Simulation summary

formula; space group; method; result
6H-perovskite NaBa3Ru2O9; -; DFT (r2SCAN); "E_above_hull 0.0 meV/atom; E_coh 5.14 eV/atom; N(EF) 0.31 per eV per atom; band value of the electronic specific heat coefficient 10.8 mJ/(mol K²); crystallographic density Dx 6.01 g/cm³"
Cu2 O6 Sr3; I4/mmm, tetragonal; DFT (r2SCAN); "E_above_hull 62 meV/atom; E_coh 4.73 eV/atom; N(EF) 0.17 per eV per atom; band value of the electronic specific heat coefficient 4.4 mJ/(mol K²); crystallographic density Dx 5.50 g/cm³"
Co1 Ge1 Ti1; P-62m, hexagonal; DFT (r2SCAN); "E_above_hull 61 meV/atom; E_coh 4.94 eV/atom; N(EF) 0.33 per eV per atom; band value of the electronic specific heat coefficient 2.31 mJ/(mol K²); crystallographic density Dx 7.36 g/cm³"
Ba3Sr4In4; Immm; DFT (r2SCAN); "E_above_hull 48 meV/atom; E_coh 2.49 eV/atom; N(EF) 0.79 per eV per atom; band value of the electronic specific heat coefficient 20.6 mJ/(mol K²); crystallographic density Dx 4.34 g/cm³"
Ti4SnBi; C2/m; DFT (r2SCAN); "E_above_hull 55 meV/atom; E_coh 4.31 eV/atom; N(EF) 0.61 per eV per atom; band value of the electronic specific heat coefficient 8.64 mJ/(mol K²); crystallographic density Dx 7.64 g/cm³; energy of formation including the spin-orbit interaction -0.244 eV/atom"
Ca2 Ga3 Rh4 Sn1; P-4m2, tetragonal; DFT (r2SCAN); "E_above_hull 40 meV/atom; E_coh 4.49 eV/atom; N(EF) 0.46 per eV per atom; band value of the electronic specific heat coefficient 11.0 mJ/(mol K²); crystallographic density Dx 7.21 g/cm³; energy of formation including the spin-orbit interaction -0.716 eV/atom"
Sc1 Si1 Ti1; P-62m, hexagonal; DFT (r2SCAN); "E_above_hull 65 meV/atom; E_coh 5.13 eV/atom; N(EF) 0.74 per eV per atom; band value of the electronic specific heat coefficient 5.25 mJ/(mol K²); crystallographic density Dx 3.73 g/cm³"
As1 Fe1 Ni1; Pm, monoclinic; DFT (r2SCAN); "E_above_hull 73 meV/atom; N(EF) 0.29 per eV per atom; band value of the electronic specific heat coefficient 2.04 mJ/(mol K²); crystallographic density Dx 8.16 g/cm³"
Ce2 Li1 Mn1 S5; Cmc21, orthorhombic; DFT (r2SCAN); "E_above_hull 2 meV/atom; E_coh 4.93 eV/atom; N(EF) 0.38 per eV per atom; band value of the electronic specific heat coefficient 8.19 mJ/(mol K²); crystallographic density Dx 4.58 g/cm³"
Ti3Ga2Al; Cmmm; DFT (r2SCAN); "E_above_hull 6 meV/atom; E_coh 4.39 eV/atom; N(EF) 0.65 per eV per atom; band value of the electronic specific heat coefficient 9.12 mJ/(mol K²); crystallographic density Dx 5.49 g/cm³"
Ca2 Ru1 Zn6; P-3m1, trigonal; DFT (r2SCAN); "E_above_hull 43 meV/atom; E_coh 2.36 eV/atom; N(EF) 0.38 per eV per atom; band value of the electronic specific heat coefficient 8.01 mJ/(mol K²); crystallographic density Dx 5.91 g/cm³"
Mg3Rh2ZnIn3; P-62m; DFT (r2SCAN); "E_above_hull 110 meV/atom; E_coh 3.04 eV/atom; N(EF) 0.45 per eV per atom; band value of the electronic specific heat coefficient 9.45 mJ/(mol K²); crystallographic density Dx 6.94 g/cm³"
C2 Ni1 Pa2; I4/mmm, tetragonal; DFT (r2SCAN); "E_above_hull 0.0 meV/atom; E_coh 7.08 eV/atom; N(EF) 0.46 per eV per atom; band value of the electronic specific heat coefficient 5.40 mJ/(mol K²); crystallographic density Dx 11.79 g/cm³; energy of formation including the spin-orbit interaction -0.583 eV/atom"
C2 Ge1 V3; P63/mmc, hexagonal; DFT (r2SCAN); "E_above_hull 33 meV/atom; E_coh 6.06 eV/atom; N(EF) 0.70 per eV per atom; band value of the electronic specific heat coefficient 9.84 mJ/(mol K²); crystallographic density Dx 6.37 g/cm³"
Ag2 Br8 Cs1 Re1; P-1, triclinic; r2SCAN+rVV10; "E_above_hull 52 meV/atom; E_coh 2.92 eV/atom; N(EF) 0.35 per eV per atom; band value of the electronic specific heat coefficient 10.0 mJ/(mol K²); crystallographic density Dx 5.36 g/cm³; energy of formation including the spin-orbit interaction -0.661 eV/atom"
Fe8 Ge1 Hf3; R3m, rhombohedral; DFT (r2SCAN); "E_above_hull 91 meV/atom; E_coh 5.20 eV/atom; N(EF) 0.40 per eV per atom; band value of the electronic specific heat coefficient 11.2 mJ/(mol K²); crystallographic density Dx 10.4 g/cm³; energy of formation including the spin-orbit interaction -0.181 eV/atom"
Ag1 Au1 Y2; P4/mmm, tetragonal; DFT (r2SCAN); "E_above_hull 13 meV/atom; E_coh 4.26 eV/atom; N(EF) 0.54 per eV per atom; band value of the electronic specific heat coefficient 5.12 mJ/(mol K²); crystallographic density Dx 8.56 g/cm³; energy of formation including the spin-orbit interaction -0.644 eV/atom"
Hf3TiSn2C2; P3m1; DFT (r2SCAN); "E_above_hull 14 meV/atom; E_coh 6.50 eV/atom; N(EF) 0.40 per eV per atom; band value of the electronic specific heat coefficient 7.60 mJ/(mol K²); crystallographic density Dx 10.48 g/cm³; energy of formation including the spin-orbit interaction -0.812 eV/atom"
As1 Rb1 Rh1; P4/nmm, tetragonal; r2SCAN+rVV10; "E_above_hull 0.0 meV/atom; E_coh 3.82 eV/atom; N(EF) 0.55 per eV per atom; band value of the electronic specific heat coefficient 3.87 mJ/(mol K²); crystallographic density Dx 4.85 g/cm³"
Au2 Pd1 Ti2; Cmcm, orthorhombic; DFT (r2SCAN); "E_above_hull 67 meV/atom; E_coh 4.57 eV/atom; N(EF) 0.55 per eV per atom; band value of the electronic specific heat coefficient 6.50 mJ/(mol K²); crystallographic density Dx 12.05 g/cm³; energy of formation including the spin-orbit interaction -0.521 eV/atom"
Ba1 Ir1 Sr3; Cmcm, orthorhombic; r2SCAN+rVV10; "E_above_hull 26 meV/atom; E_coh 3.27 eV/atom; N(EF) 0.62 per eV per atom; band value of the electronic specific heat coefficient 7.35 mJ/(mol K²); crystallographic density Dx 4.31 g/cm³; energy of formation including the spin-orbit interaction -0.109 eV/atom"
Ge1 Ni2 Ti1; Fm-3m, cubic; DFT (r2SCAN); "E_above_hull 91 meV/atom; E_coh 4.97 eV/atom; N(EF) 0.53 per eV per atom; band value of the electronic specific heat coefficient 5.00 mJ/(mol K²); crystallographic density Dx 7.98 g/cm³"
In1 Nb5 Ru6; P2/m, monoclinic; DFT (r2SCAN); "E_above_hull 64 meV/atom; E_coh 6.29 eV/atom; N(EF) 0.82 per eV per atom; band value of the electronic specific heat coefficient 23.2 mJ/(mol K²); crystallographic density Dx 10.34 g/cm³"
Ag3SnSe2S2; C2; r2SCAN+rVV10; "E_above_hull 63 meV/atom; E_coh 3.27 eV/atom; N(EF) 0.70 per eV per atom; band value of the electronic specific heat coefficient 13.20 mJ/(mol K²); crystallographic density Dx 5.52 g/cm³; energy of formation including the spin-orbit interaction -0.204 eV/atom"
Ge1 Pd2 Sm1; Pnma, orthorhombic; DFT (r2SCAN); "E_above_hull 0.0 meV/atom; N(EF) 0.38 per eV per atom; band value of the electronic specific heat coefficient 3.56 mJ/(mol K²); crystallographic density Dx 9.65 g/cm³"
Fe1 La2 Mg4 Rh1; Amm2, orthorhombic; DFT (r2SCAN); "E_above_hull 122 meV/atom; E_coh 3.29 eV/atom; N(EF) 0.58 per eV per atom; band value of the electronic specific heat coefficient 10.88 mJ/(mol K²); crystallographic density Dx 4.73 g/cm³"
H4 Ti1 V1; P4/mmm, tetragonal; DFT (r2SCAN); "E_above_hull 2 meV/atom; E_coh 3.53 eV/atom; N(EF) 0.26 per eV per atom; band value of the electronic specific heat coefficient 3.66 mJ/(mol K²); crystallographic density Dx 4.15 g/cm³"
ZrBeGe; P63/mmc; DFT (r2SCAN); "E_above_hull 0.0 meV/atom; E_coh 5.17 eV/atom; N(EF) 0.11 per eV per atom; band value of the electronic specific heat coefficient 0.81 mJ/(mol K²); crystallographic density Dx 6.33 g/cm³"
Co2 Mo1 Nb4 Se12; C2/m, monoclinic; r2SCAN+rVV10; "E_above_hull 98 meV/atom; E_coh 4.72 eV/atom; N(EF) 0.22 per eV per atom; band value of the electronic specific heat coefficient 9.7 mJ/(mol K²); crystallographic density Dx 6.25 g/cm³"
ZrCuInGa; Pmmm; DFT (r2SCAN); "E_above_hull 61 meV/atom; E_coh 4.07 eV/atom; N(EF) 0.30 per eV per atom; band value of the electronic specific heat coefficient 2.84 mJ/(mol K²); crystallographic density Dx 7.97 g/cm³"
Bi1 In2 Mg2; P4/mbm, tetragonal; r2SCAN+rVV10; "E_above_hull 144 meV/atom; E_coh 2.34 eV/atom; N(EF) 0.37 per eV per atom; band value of the electronic specific heat coefficient 4.35 mJ/(mol K²); crystallographic density Dx 6.51 g/cm³; energy of formation including the spin-orbit interaction -0.046 eV/atom"
Au1 Cu3 Y2; Imm2, orthorhombic; DFT (r2SCAN); "E_above_hull 78 meV/atom; E_coh 4.28 eV/atom; N(EF) 0.50 per eV per atom; band value of the electronic specific heat coefficient 7.14 mJ/(mol K²); crystallographic density Dx 8.01 g/cm³; energy of formation including the spin-orbit interaction -0.399 eV/atom"